Calculations on holes in scandium aluminum nitride (ScAl₇N₈) [Cm] with r2SCAN + SOC yield a peak relaxation-time-normalized power factor at 300 K of 17 ×10¹⁰ W/(m K² s), a peak relaxation-time-normalized power factor at 600 K of 19 ×10¹⁰ W/(m K² s) and a peak relaxation-time-normalized power factor at 900 K of 20 ×10¹⁰ W/(m K² s).
Calculations on GeOSe [C2] with r2SCAN+rVV10 yield an elastic modulus c46 of 4.7 GPa.
With GGA-PBEsol, we obtain for manganese phosphide (Mn₃P) [Cmcm] (ε = -2.4% along [010], all other strain components zero) a net magnetic moment μ of 0.31 μ_B/atom.
With PET-OMat-S+D3(BJ) (machine-learned potential), we obtain for cesium potassium selenide (CsKSe) [F4̄3m] a min. optical phonon freq. at Γ (imag. as negative) of 87.51 cm^-1.
With r²SCAN, we obtain for intermetallic Hf₃Rh₂Au₃ [P6̄2m] a V/N of 18.1 A^3/atom.
With r²SCAN, we obtain for langasite-type La₃Ga₅HfO₁₄ (remark: signs depend on the cell's orientation) a piezoelectric coefficient d11 of -2.5 pC/N and a piezoelectric coefficient d14 of 3.7 pC/N.
Calculations on YNi2B2C [I4/mmm] with r²SCAN yield a B–C nearest-neighbor distance of 1.49 angstrom, a Ni–B nearest-neighbor distance of 2.08 angstrom and an Y–C nearest-neighbor distance of 2.49 angstrom.
With r2SCAN+rVV10, we obtain for cesium potassium yttrium arsenide (Cs₂KYAs₂) [Ibam] an elastic modulus c11 of 31.4 GPa, an elastic modulus c12 of 11.8 GPa, an elastic modulus c13 of 6.6 GPa, an elastic modulus c22 of 33.4 GPa, an elastic modulus c23 of 13.5 GPa and an elastic modulus c33 of 45.4 GPa.
With r²SCAN, we obtain for the neutral point defect V_W in intermetallic WMo₃ [R3̄m] (W-rich) an energy of formation with atoms fixed at their unrelaxed positions of 3.41 eV and a variation of the total magnetic moment of 0.0 μB.
With r2SCAN+U, we obtain for Ni₃(SeO₃)₃·H₂O [P1̄] an electron effective mass along an axis tilted 13 degrees from [111̄] of 12 m_0 and an electron effective mass along an axis tilted 23 degrees from [11̄0] of 33 m_0.
Calculations on the (S_O + Sn_Ga) complex in monoclinic Ga₂O₃ with HSE yield a metastable trap level E_t − E_v (3+/2+) of 1.73 eV, a metastable trap depth E_c − E_t (3+/2+) of 2.45 eV, a metastable trap level E_t − E_v (2+/+) of 0.56 eV and a metastable trap depth E_c − E_t (2+/+) of 3.62 eV.
With r2SCAN+rVV10, we obtain for Pm-3m TiIr3(100) on F-43m ZnS(100), fit 2 (remark: this method failed a lab check: work of separation) an interface separation energy of 3.15 J m-2.
With r2SCAN+rVV10 shifted to the HSE06 gap, we obtain for K6CdTe4 [P63mc] a static refractive index n(0) of 2.06, an electronic dielectric constant of 4.25, a refractive index n (λ = 589 nm) of 2.22, a birefringence Δn at long wavelengths of 0.009, a double refraction for 589 nm light of 0.006 and a direct absorption edge (α = 1 μm⁻¹) of 2.51 eV.
With r²SCAN, we obtain for intermetallic La₃CoSn [P1̄] a net magnetic moment μ of 0.00 μ_B/atom.
Calculations on intermetallic Ca₄LaZn₅ [P4/mmm] with r²SCAN yield a mean Ca Bader volume of 15.5 Å³, a mean La Bader volume of 25.6 Å³ and a mean Zn Bader volume of 32.2 Å³.
Calculations on CaTiTeO₆(0001) surface [P312] (top layer a half-occupied layer of Ca, then 3 O, from the bulk band edges) with r²SCAN yield a surface ionization potential of 5.72 eV.
Calculations on Pb on Bi's site in BiBO3 [P21/c] with r2SCAN with HSE06 band edges yield an unpaired-electron count n_unp at a net charge of +1 of 0.00, an unpaired-electron count n_unp at a net charge of 0 of 1 and an unpaired-electron count n_unp at a net charge of -1 of 0.00.
Calculations on BaPt3Cu2 [P6/mmm] with r²SCAN yield a transition temperature T_c calculated with μ* set to 0.10 of 0.00 K and a transition temperature T_c calculated with μ* set to 0.16 of 0.00 K.
Calculations on intermetallic TiPdZn [P4/nmm] with r²SCAN yield a formation energy per atom of -0.47 eV per atom.
Calculations on Mg₂SnSi₂O₈ [C2/m] with SevenNet-0 (machine-learned potential) yield a min. optical phonon freq. at Γ (imag. as negative) of 171.3 cm^-1.
With r²SCAN, we obtain for CuAu-I GaAlAs₂ a lowest energy change on exchanging the positions of two dissimilar atoms of -0.01 eV.
With r2SCAN+rVV10, we obtain for C₁₆H₂₆Co₂O₄P₂ [P1̄] an energy offset between the first and second valence bands of 0.39 eV.
Calculations on the (10-10) surface of Ti4Ir3 [P63/m] (12.9 Å film) with HSE yield a calculated bandgap energy of 0.00 eV.
Calculations on calcium magnesium bismuth arsenide (CaMg₂BiAs) [P3m1] with r2SCAN+rVV10 yield a mean on-site interatomic force constant (IFC) for Ca of 57 N/m, a mean on-site interatomic force constant (IFC) for Mg of 77 N/m, a mean on-site interatomic force constant (IFC) for Bi of 106 N/m and a mean on-site interatomic force constant (IFC) for As of 91 N/m.